DFT results

GFN1-xTB (tight binding) gives SnSi<sub>2</sub> in Imma, orthorhombic a volume of the unit cell of 296.2 Å³, a number of formula units Z of 4 and a volume per atom of 24.69 Å³.
DFT-r2SCAN predicts that ScGaO<sub>3</sub> in R3c, rhombohedral has a volume of the unit cell (hexagonal axes, Z = 6) of 318.1 Å³.
DFT-PBE predicts that YFe<sub>6</sub>Co<sub>6</sub> in Immm, orthorhombic has a volume of the unit cell (Z = 2) of 327.9 Å³.
DFT-PBE gives CeRu3B2 in P6/mmm, No. 191 a volume of the unit cell of 79.86 Å³, a number of formula units Z of 1 and a volume per atom of 13.31 Å³.
DFT (LDA) predicts that CuSbS in Pmn21 has a volume of the unit cell (6 atoms) of 112.9 Å³ and a volume per atom of 18.82 Å³.
DFT-PBEsol predicts that Cs<sub>2</sub>Li<sub>2</sub>PtO<sub>4</sub> in C2/m, monoclinic has a volume of the unit cell (18 atoms) of 254.3 Å³.
MACE-MPA-0 (machine-learned potential) gives chalcopyrite CdGeAs<sub>2</sub> in I-42d, tetragonal a volume of the unit cell (16 atoms) of 421.3 Å³.
DFT-PBEsol predicts that wurtzite AlN in P63mc has a volume of the unit cell of 41.81 Å³ and a number of formula units Z of 2.
DFT-r2SCAN gives Pd<sub>3</sub>Co<sub>4</sub>Ru in Cm, monoclinic (remark: doubtful) a volume of the unit cell of 209.5 Å³ and a number of formula units Z of 2.
DFT-r2SCAN gives Zn<sub>6</sub>SSe<sub>2</sub>Te<sub>3</sub> in Pmm2, orthorhombic a volume of the unit cell (Z = 1) of 300.0 Å³.
DFT-r2SCAN gives CuNiO<sub>2</sub> in P3<sub>1</sub>21, trigonal a volume of the unit cell (Z = 6) of 224.4 Å³ and a volume per atom of 9.350 Å³.
DFT (LDA) gives RbVCl<sub>6</sub> in R-3, rhombohedral a volume of the unit cell (hexagonal axes, Z = 3) of 544.3 Å³ and a volume per atom of 22.68 Å³.